Simulation summary

Crystal, Space group, Method, Remark, Total magnetization [μB per formula unit]
Ca2NiAl4Ge2, I4/mmm, r2SCAN, -, 0.00
CrCoNiGa, F-43m, r2SCAN, -, 4.03
Fe2 Mn3 Si3, "P63/mcm, hexagonal", r2SCAN, -, 12.92
Li4 Mn3 O16 P4 V1, "Pm, monoclinic", r²SCAN+U, -, 2.00
F7 Na2 Os1, "Pnma, orthorhombic", r2SCAN, the magnetic order is undecided, 0.00
RbSnAs, P63mc, optB86b-vdW, -, 0.00
L10 PtZn, "P4/mmm, tetragonal", r2SCAN, -, 0.00
Al1 La2 Lu1, "P4/mmm, tetragonal", r2SCAN, -, 0.00
Cu1 Mn2 O12 P3, "P-1, triclinic", HSE06, -, 0.00
Fe2 Te2 Y5, "Cmcm, orthorhombic", r2SCAN, -, 0.00
Co1 Ru1 Sc1 Zr1, "P4mm, tetragonal", r2SCAN, doubtful, 0.43
Cu1 Mg3 O4, "C2/m, monoclinic", r2SCAN, -, 0.00